First-principles data

crystal  space group  theory  result
MoN$_{8}$U$_{2}$W  I4/mmm, no. 139  HSEsol  conventional cell volume 252.0 Å³; number of atoms in the cell 24
Ag$_{3}$Sn  Amm2, no. 38  DFT-r2SCAN  conventional cell volume 455.8 Å³; number of formula units Z 6; volume per atom 18.99 Å³
B2 MoW  -  SevenNet-0 (machine-learned potential)  conventional cell volume 32.13 Å³; number of formula units Z 1
Ga3AlNAs3  Pmm2  DFT-PBEsol  conventional cell volume (Z = 1) 152.2 Å³
Mo$_{17}$O$_{47}$  P1, no. 1  r²SCAN+U  conventional cell volume (Z = 1) 873.0 Å³; volume per atom 13.64 Å³
NbMo2Pt  P4/mmm  LAK  conventional cell volume 66.58 Å³; number of formula units Z 1
TiAlGa2O6  R3  DFT-PBEsol  conventional cell volume (hexagonal axes, 30 atoms) 290.8 Å³
Hf$_{2}$NbSe$_{2}$Te$_{4}$  P3m1, no. 156  r²SCAN+D3(BJ)-ATM  conventional cell volume (9 atoms) 250.1 Å³; volume per atom 27.79 Å³
wurtzite CSi  -  DFT-PBEsol  conventional cell volume (4 atoms) 41.36 Å³
PbHgI4  R-3m  PBE+rVV10L  conventional cell volume (hexagonal axes) 720.8 Å³; number of atoms in the cell 18; volume per atom 40.05 Å³
SbTaZr  Pnma, no. 62  DFT-r2SCAN  conventional cell volume 249.7 Å³; number of formula units Z 4
Ca$_{4}$P$_{2}$Se  Pbam, no. 55  DFT-r2SCAN  conventional cell volume (Z = 2) 377.3 Å³
BiClTe  P6$_{3}$mc, no. 186  PBE+D3(BJ)  conventional cell volume 194.3 Å³; number of atoms in the cell 6
GeLaPtSi$_{2}$  P4/nmm, no. 129  DFT-r2SCAN  conventional cell volume 188.6 Å³; number of atoms in the cell 10; volume per atom 18.86 Å³
β-Cr2N  P-31m  r²SCAN+rVV10  conventional cell volume (9 atoms) 84.75 Å³
Ge$_{2}$Hf$_{2}$Nb  P4/mbm, no. 127  PET-OMat-S (machine-learned potential)  conventional cell volume (10 atoms) 182.2 Å³